Computed values

Q: What does r2SCAN give for monoclinic HfSi2N4 (C2/c, No. 15)?
A: The unit-cell volume (Z = 4) is 303.2 Å³ and the volume per atom is 10.83 Å³.

Task: estimate the PBEsol result for trigonal Ga2In4As3Sb3 (P3m1, No. 156).
Answer: cell volume (12 atoms) 354.0 Å³

Q: What does rigid-ion Morse (force field) give for cubic BTO?
A: The cell volume V is 64.12 Å³ and the number of atoms in the cell is 5.

Task: estimate the PBE result for tetragonal KRbSb2O6 (P4/mmm, No. 123).
Answer: volume of the conventional unit cell (10 atoms) 140.1 Å³

Q: What does r2SCAN give for monoclinic Pt3PdSb2 (C2/m, No. 12)?
A: The unit cell volume (Z = 4) is 436.6 Å³.

Q: What does MACE-MPA-0 (machine-learned potential) give for orthorhombic Sn2Pb8Se3S3Te4 (Amm2, No. 38)?
A: The unit cell volume is 1245 Å³ and the number of formula units Z is 2.

Q: What does EAM (force field) give for Co2Cu3 (Immm)?
A: The volume of the conventional unit cell (10 atoms) is 115.6 Å³.

Task: estimate the r2SCAN+rVV10 result for cubic Pd3MgP16F48 (F-43m, No. 216).
Answer: unit cell volume 4355 Å³ and number of atoms in the cell 272

Task: estimate the r2SCAN result for monoclinic Cu2NiY8 (C2/m, No. 12).
Answer: volume of the unit cell 567.6 Å³, number of atoms in the cell 22 and volume per atom 25.80 Å³

Q: What does r2SCAN give for LaNi2SnSb (P4/nmm)?
A: The cell volume V (Z = 2) is 204.2 Å³ and the volume per atom is 20.42 Å³.

Q: What does r2SCAN give for orthorhombic Cu2AuLa (Amm2, No. 38)?
A: The volume of the unit cell is 304.8 Å³ and the number of formula units Z is 4.

Q: What does r2SCAN give for Rb2KAlO3 (Cmme)?
A: The unit cell volume is 505.7 Å³ and the number of formula units Z is 4.

Task: estimate the SevenNet-0 (machine-learned potential) result for triclinic Ti2Cs2TeSe3 (P1, No. 1).
Answer: cell volume 311.8 Å³ and number of formula units Z 1

Task: estimate the r2SCAN+rVV10 result for monoclinic Zn2BF4As (C2, No. 5).
Answer: unit cell volume 514.9 Å³, number of formula units Z 4 and volume per atom 16.09 Å³

Q: What does r2SCAN give for orthorhombic NbSi (Immm, No. 71)?
A: The unit cell volume is 133.2 Å³, the number of atoms in the cell is 8 and the volume per atom is 16.65 Å³.

Task: estimate the r2SCAN result for tetragonal GaScBa (P4/nmm, No. 129).
Answer: unit cell volume (6 atoms) 185.4 Å³

Task: estimate the r2SCAN result for MgAu3In (P21/m).
Answer: unit cell volume (Z = 2) 202.9 Å³

Q: What does HSE06 give for hexagonal AlHfZr6 (P-6m2, No. 187)?
A: The cell volume V (Z = 1) is 178.7 Å³.

Task: estimate the r2SCAN result for trigonal WY2Ba3O9 (P-3m1, No. 164).
Answer: volume of the conventional unit cell 232.9 Å³, number of atoms in the cell 15 and volume per atom 15.53 Å³

Q: What does r2SCAN give for tetragonal Rh5Y3Si2 (P4/mbm, No. 127)?
A: The conventional cell volume (20 atoms) is 348.4 Å³.

Task: estimate the PBE result for orthorhombic MnKI4 (Fdd2, No. 43).
Answer: volume of the conventional unit cell (48 atoms) 2631 Å³

Task: estimate the r2SCAN result for orthorhombic GePb5C5Sn (Pmm2, No. 25).
Answer: cell volume 242.7 Å³, number of formula units Z 1 and volume per atom 20.22 Å³

Task: estimate the r2SCAN+D4 result for trigonal VTi3S4 (P-3m1, No. 164).
Answer: cell volume V (8 atoms) 119.9 Å³

Q: What does LDA give for AlSiS (R-3m)?
A: The volume of the unit cell (hexagonal axes, Z = 6) is 375.7 Å³.

Task: estimate the MACE-MPA-0 (machine-learned potential) result for tetragonal Sc2Pr2CaO7 (I4/mmm, No. 139).
Answer: cell volume 339.9 Å³ and number of atoms in the cell 24

Q: What does r2SCAN give for orthorhombic MoLa2C2 (Pnma, No. 62)?
A: The cell volume is 398.8 Å³ and the number of atoms in the cell is 20.

Q: What does MACE-MPA-0 (machine-learned potential) give for orthorhombic Ir3RuSi8 (Cmmm, No. 65)?
A: The unit-cell volume is 374.8 Å³, the number of formula units Z is 2 and the volume per atom is 15.62 Å³.

Task: estimate the PET-OMAD-S (machine-learned potential) result for orthorhombic TiSiC2 (Ima2, No. 46).
Answer: unit cell volume (Z = 8) 372.7 Å³

Task: estimate the MACE-MPA-0 (machine-learned potential) result for SiSn (P4322).
Answer: unit-cell volume 219.5 Å³, number of formula units Z 4 and volume per atom 27.44 Å³

Task: estimate the r2SCAN result for Al3B2As5 (Imm2).
Answer: volume of the unit cell 379.0 Å³ and number of atoms in the cell 20

Q: What does PET-OMat-S (machine-learned potential) give for monoclinic Ga4ZnNi (C2/m, No. 12)?
A: The unit cell volume (Z = 2) is 204.8 Å³.

Q: What does PBEsol give for tetragonal perovskite potassium niobate?
A: The volume of the conventional unit cell is 64.01 Å³ and the number of atoms in the cell is 5.